DFT results

CoFeNiSi<sub>6</sub> [No. 44] | PBEsol | volume of the conventional unit cell 227.6 Å³ | number of formula units Z 2
KTi2OTe2 [P4/mmm] | r2SCAN | unit cell volume (Z = 1) 143.0 Å³
Mg<sub>2</sub>SeTe<sub>3</sub>Zn<sub>2</sub> [No. 160] | HSE06 | unit cell volume (hexagonal axes) 709.0 Å³ | number of atoms in the cell 24 | volume per atom 29.54 Å³
C23H15NO [P-1] | r2SCAN+rVV10 | unit cell volume 733.6 Å³ | number of atoms in the cell 80